| Crystal | Space group | Theory | Result |
|---|---|---|---|
| monoclinic KAmSiSe<sub>4</sub> | #4 | r2SCAN+rVV10 | cohesion energy 4.03 eV atom⁻¹; crystallographic density D<sub>x</sub> 5.27 g/cm³; ΔH<sub>f</sub> (incl. SOC) -1.295 eV atom⁻¹ |
| orthorhombic BaPdPu<sub>2</sub>S<sub>4</sub> | #63 | r2SCAN meta-GGA | cohesion energy 5.04 eV atom⁻¹; crystallographic density D<sub>x</sub> 7.37 g/cm³ |
| monoclinic Cs<sub>3</sub>Sc<sub>2</sub>NpTe<sub>6</sub> | #12 | r2SCAN+rVV10 | cohesion energy 4.02 eV atom⁻¹; crystallographic density D<sub>x</sub> 5.53 g/cm³; ΔH<sub>f</sub> (incl. SOC) -1.437 eV atom⁻¹ |